- ordered Mg0.75Zn0.25Te (P-43m, No. 215): r²SCAN and r²SCAN+rVV10 (remark: signs depend on the cell's orientation) electrons' part of the Pockels coefficient (r41) -2.04 pm/V
- CaLa3Ir (P21, No. 4): r²SCAN nearest neighbours (La–Ir) 2.76 Å, nearest neighbours (Ca–Ir) 3.06 Å
- Co2P5O16 (P2/c, No. 13): r²SCAN+U bulk modulus 51 GPa
- film of orthorhombic Au2O3 (010) on orthorhombic Ta3N5 (001): r²SCAN+rVV10 work of separation 3.29 J/m², shortest distance across 2.06 Å, interface dipole 1.13 eV
- Mn2CuAl (C2/m, No. 12): r²SCAN net magnetic moment 0.00 μB per atom
- LaSi contact to β-Ga2O3 (001): r²SCAN interface energy -3.23 J/m²
- ScTi2VO6 (P1): r²SCAN+U vibrational free energy (50 K) 69 meV/atom, vibrational free energy (100 K) 68 meV/atom, vibrational free energy (200 K) 62 meV/atom, vibrational free energy (298 K) 49 meV/atom, vibrational free energy (600 K) -28 meV/atom, vibrational free energy (1000 K) -185 meV/atom
- Zr4N3 (P-1, No. 2), N-site C (site 1 of 2), 1 in 12: r²SCAN+D3(BJ)-ATM density of states within about 0.4 eV of the Fermi level 0.355 states/eV per atom
- AgRhS2 (R3m, No. 160): r²SCAN bulk modulus 98 GPa
- SrNiScSe3 (Cmcm, No. 63): r²SCAN mean Bader charge (Sr) 1.52 e, mean Bader charge (Ni) 0.31 e, mean Bader charge (Sc) 1.77 e, mean Bader charge (Se) -1.20 e
- ordered Cd0.5Zn0.5S (Pna21, No. 33), Zn-site Al: r²SCAN with HSE06 band edges transition level above valence band (+1/0) 2.65 eV, transition level below conduction band (+1/0) 0.03 eV
- Rb2NaFeO4 (C2, No. 5): HSE06 calculated band gap 2.25 eV
- Y2Mg2Co (C2/c, No. 15): r²SCAN field gradient Vzz (Y) -4.04 ×10²¹ V/m², field gradient's asymmetry (Y) 0.82, field gradient Vzz (Mg) 1.03 ×10²¹ V/m², field gradient's asymmetry (Mg) 0.73, quadrupole coupling size (Mg) 4.95 MHz, highest NQR line (Mg) 1.37 MHz
- Na3Ni2SnO6 (P-1, No. 2): r²SCAN+U net magnetic moment 0.25 μB per atom
- BiI3-type ferric chloride: r²SCAN+U+rVV10 (remark: without LO-TO splitting) highest zone-center phonon frequency 323 cm⁻¹
- HfCuAl (Imma, No. 74): r²SCAN reflectance (450 nm) 42 %, reflectance (550 nm) 54 %, reflectance (633 nm) 58 %, reflectance (650 nm) 60 %
- V4AlC3 MAX phase: r²SCAN formation energy -0.61 eV per atom
- DyAuGe (P63mc, No. 186): r²SCAN electrons per atom (filled shells, Ge 4p) 3.2, band centre from the Fermi level (filled shells, Ge 4p) -3.68 eV
- wurtz-stannite Li2CdGeO4: r²SCAN rms displacement at 298 K (Li, a) 0.108 Å, rms displacement at 298 K (Li, b) 0.105 Å, rms displacement at 298 K (Li, c) 0.108 Å, rms displacement at 298 K (Cd, a) 0.084 Å, rms displacement at 298 K (Cd, b) 0.110 Å, rms displacement at 298 K (Cd, c) 0.104 Å
- TlCuSbBr6 (C2, No. 5): r²SCAN+rVV10 volume 32.8 Å³ per atom
- ScAsO4 (scandium arsenate) (Cmcm, No. 63), at 600 K: r²SCAN frequency below which heat is carried in 100 nm grains (50%) 100 cm-1, frequency below which heat is carried in 100 nm grains (90%) 309 cm-1
- wurtzite-derived zinc titanium nitride: r²SCAN density 4.90 g/cm³, energy above competing phases -57 meV/atom, cohesive energy 5.00 eV/atom
- Ba6ZnIn5 (Cmmm): r²SCAN states at the Fermi level per eV per atom of its element (Ba 5d) 0.60, states at the Fermi level per eV per atom of its element (Zn 3d) 0.004, states at the Fermi level per eV per atom of its element (In 5s) 0.047, states at the Fermi level per eV per atom of its element (In 5p) 0.96
- Ba2Nb2O7 (Cmc21, No. 36): GW (G0W0@r²SCAN) calculated least direct gap 5.02 eV, quasiparticle weight at valence top 0.75, quasiparticle weight at conduction bottom 0.79, calculated band gap with spin-orbit coupling 4.59 eV, calculated least direct gap with spin-orbit coupling 5.02 eV